First-principles data

r²SCAN run on Sr16Cu8O40BC7 [P1] finished: magnetic moment = 0.16 μB/formula unit
GGA-PBEsol run on intermetallic Co3Cu2 [C2/m] (remark: another spin order may be lower) finished: magnetic moment = 4.77 μB per formula unit
GGA-PBE run on lithium trifluoroberyllate [P2_12_12_1] finished: net magnetic moment = 0.00 μB per formula unit
r2SCAN+rVV10 run on intermetallic Co2Pd3Ni3 [Pm] (remark: another spin order may be lower) finished: net moment per formula unit = 7.19 μB
r2SCAN+rVV10 run on sodium lithium zinc phosphide NaLiZn2P2 [P-3m1] finished: total spin moment = 0.00 μB per formula unit
r2SCAN+rVV10 run on K2LiAlCl6 [Fm-3m] finished: total magnetic moment = 0.00 μB per formula unit
r²SCAN run on intermetallic ZrNbZn4 [F-43m] finished: M_tot = 0.00 μB per formula unit
r²SCAN run on manganese copper fluoride Mn2CuF6 [P4_2/mnm] finished: total magnetic moment = 9.0 μB/formula unit
r2SCAN+rVV10 run on NaHgAs [P63mc] finished: total spin moment = 0.00 μB per formula unit
r2SCAN+rVV10 run on titanium aluminum phosphide Ti3AlP4 [P-3m1] finished: magnetic moment = 0.00 μB per formula unit
HSE06 run on Rh4Fe [I4/m] (remark: not the ground state) finished: magnetic moment = 5.04 μB per formula unit
r²SCAN run on VMnAsSb [P3m1] (remark: another spin order may be lower) finished: magnetic moment = 4.49 μB/formula unit
r²SCAN run on anticotunnite magnesium germanide finished: net moment per formula unit = 0.00 μB
r2SCAN+rVV10 run on RhPS [P2_13] finished: total magnetic moment = 0.00 μB/formula unit
r2SCAN+U run on bismuth copper oxide BiCu2O3 [C2/m] finished: net moment per formula unit = 0.00 μB
r²SCAN run on D03 triiron silicide finished: total spin moment = 6.55 μB/formula unit
r²SCAN run on Sr4RhO6 [R-3c] (remark: the magnetic order is undecided) finished: net moment per formula unit = 1.00 μB
r²SCAN run on ThMgGe [I4/mmm] finished: magnetic moment = 0.00 μB per formula unit
PBEsol+U run on TbSBr [P4/nmm] (remark: another spin order may be lower) finished: magnetic moment = 6.0 μB/formula unit
r²SCAN run on sodium neodymium titanium oxide NaNdTi2O6 [Pmn2_1] (remark: 4f moments left out) finished: net moment = 0.00 μB/formula unit
r²SCAN run on Be5Sb2Te4 [I4_1/amd] finished: total magnetic moment = 0.00 μB/formula unit
r²SCAN run on gallium niobium molybdenum oxide GaNbMoO7 [R3m] finished: total spin moment = 0.00 μB per formula unit
r2SCAN+rVV10 run on radium barium palladium telluride Ra7BaPd2Te2 [P-3m1] finished: magnetic moment = 0.00 μB per formula unit
r²SCAN run on Nb7Ba2O8Cl2 [I4/mmm] finished: magnetic moment = 0.00 μB per formula unit